Computed values

Y$_{2}$Ba$_{2}$O$_{5}$ in Ima2, orthorhombic
functional: r2SCAN
bulk modulus: 90 GPa

MnMgLi$_{2}$F$_{6}$ in R3, rhombohedral
functional: HSE06
calculated E$_{gap}$: 5.96 eV

NiZr$_{4}$Ge in I422, tetragonal
functional: r2SCAN
n(Ge 4p) per atom summed over filled states: 3.1
germanium 4p band centre (filled states only, Fermi level at zero): -2.96 eV

Mg$_{2}$Y$_{6}$C in C2/m, monoclinic
functional: r2SCAN
imaginary part of the interband dielectric function at 0.5 eV: 54
imaginary part of the interband dielectric function at 0.75 eV: 40
imaginary part of the interband dielectric function at 1 eV: 27
imaginary part of the interband dielectric function at 1.25 eV: 28
imaginary part of the interband dielectric function at 1.5 eV: 21
imaginary part of the interband dielectric function at 2 eV: 13